Simulation summary

film of orthorhombic SrCaSi(001) on monoclinic Bi2Se3O10(100) by r2SCAN+rVV10 => work of interfacial separation 0.912 J/m², smallest cross-interface atomic separation 2.33 Å, interface dipole -2.16 eV
film of tetragonal MnAl(001) on cubic ZnSe(100) by r2SCAN+rVV10 (remark: this method failed a lab check: work of separation) => work of interfacial separation 1.75 J/m²
film of cubic LiBr(100) on tetragonal BaSrTi2O6(110) [perovskite (100)] by r2SCAN+rVV10 => work of interfacial separation 0.942 J/m², smallest cross-interface atomic separation 2.10 Å, interface dipole 0.521 eV
In(101) deposited on ZrO2-terminated BaZrO3(001) (cubic perovskite type) by r2SCAN+rVV10 (remark: this method failed a lab check: a work of adhesion's change between two substrates) => work of separation (WoS) 0.64 J/m², work of adhesion (capped at twice the metal surface energy) 0.64 J/m², Young contact angle θY 76 degrees
film of anti-ThCr2Si2-type Gd2BiO2(101) on β-MoTe2(001) by r2SCAN+rVV10 => work of interfacial separation 0.709 J/m², smallest cross-interface atomic separation 3.01 Å, work function of the film minus that of the substrate -2.76 eV
film of hexagonal SrPd5(10-10) on TiO2(101) (P42/mnm) by r2SCAN+rVV10 (remark: this method failed a lab check: work of separation) => work of interfacial separation 1.58 J/m²
P63/mmc Re(10-11) on C2/c Pd5B2(100), fit 2 by r2SCAN+rVV10 => work of interfacial separation 4.65 J/m², smallest cross-interface atomic separation 2.66 Å, work function of the film minus that of the substrate 0.233 eV
film of α-Al(110) on cubic MgAg(110) by r2SCAN+rVV10 => work of interfacial separation 1.80 J/m², smallest cross-interface atomic separation 2.65 Å, work function of the film minus that of the substrate 0.0856 eV
film of cubic SrTiO3(100) on tetragonal MgAs4(101) by r2SCAN+rVV10 => work of interfacial separation 0.889 J/m², smallest cross-interface atomic separation 2.06 Å, interface dipole -0.678 eV
Cu(001) deposited on W-terminated WC(0001) (tungsten carbide type) by r2SCAN+rVV10 => work of separation (WoS) 4.39 J/m², work of adhesion (capped at twice the metal surface energy) 4.04 J/m², Young contact angle θY 0 degrees, metal–substrate distance 2.14 Å
film of fcc Pd(111) on cubic Laves phase ZrW2(111) by r2SCAN+rVV10 => work of interfacial separation 5.59 J/m², smallest cross-interface atomic separation 2.66 Å, work function of the film minus that of the substrate 0.317 eV
film of tetragonal WSi2(001) on TiSi2(010) (Cmcm) by r2SCAN+rVV10 => work of interfacial separation 3.44 J/m², smallest cross-interface atomic separation 2.36 Å, work function of the film minus that of the substrate 0.84 eV